Simulation summary

We ran PET-MAD-S 1.6 (machine-learned potential) on LiPSe2 (Cc, monoclinic) and found that its volume of the conventional unit cell (16 atoms) is 350.6 Å³ and its volume per atom is 21.91 Å³. We ran PET-OMAD-S (machine-learned potential) on Ti4PdPt3Sn4 (P-43m) and found that its volume of the conventional unit cell (Z = 1) is 232.2 Å³. We ran SG4 on Cd2Zn3S3Te2 (R3m, rhombohedral) and found that its volume of the conventional unit cell (hexagonal axes) is 741.0 Å³, its number of atoms in the cell is 30 and its volume per atom is 24.70 Å³. When Cs4TaV3N8 (P-4m2, tetragonal) is calculated with MACE-MPA-0 (machine-learned potential), the volume of the conventional unit cell is 309.0 Å³ and the number of atoms in the cell is 16. We ran MACE-MPA-0 (machine-learned potential) on Ti2PbCN2 (P3m1, trigonal) and found that its volume of the conventional unit cell (6 atoms) is 78.27 Å³ and its volume per atom is 13.04 Å³. When FeRhAl2 (P-3m1) is calculated with r²SCAN, the volume of the conventional unit cell (8 atoms) is 114.2 Å³. We ran PET-OMat-S (machine-learned potential) on W2ReS6O3 (Cmmm, orthorhombic) and found that its volume of the conventional unit cell is 547.8 Å³ and its number of formula units Z is 2. When InGa2N3 (I-4m2, tetragonal) is calculated with r2SCAN+D3(BJ), the volume of the conventional unit cell is 150.7 Å³, the number of atoms in the cell is 12 and the volume per atom is 12.56 Å³. We ran PBEsol on YPt4Ge3 (P4/mmm, tetragonal) and found that its volume of the conventional unit cell (8 atoms) is 140.2 Å³. We ran PBEsol on SrSi2 (P4332) and found that its volume of the conventional unit cell (12 atoms) is 273.7 Å³ and its volume per atom is 22.81 Å³. When sodium iridate (C2/m, monoclinic) is calculated with MACE-MPA-0 (machine-learned potential), the volume of the conventional unit cell (24 atoms) is 284.3 Å³. We ran PBEsol on In2GaAlO6 (Cm, monoclinic) and found that its volume of the conventional unit cell is 242.3 Å³ and its number of formula units Z is 2. We ran MACE-MPA-0 (machine-learned potential) on InGaAl2Se6 (Cm, monoclinic) and found that its volume of the conventional unit cell (20 atoms) is 531.5 Å³. We ran MACE-MPA-0 (machine-learned potential) on Nb3TaVN5 (Cm, monoclinic) and found that its volume of the conventional unit cell (20 atoms) is 211.5 Å³ and its volume per atom is 10.57 Å³. When PdPt4S5 (P4_2/m, tetragonal) is calculated with r²SCAN, the volume of the conventional unit cell (20 atoms) is 374.2 Å³. When La4RuPb2 (I-42d, tetragonal) is calculated with r²SCAN, the volume of the conventional unit cell (Z = 4) is 893.8 Å³ and the volume per atom is 31.92 Å³.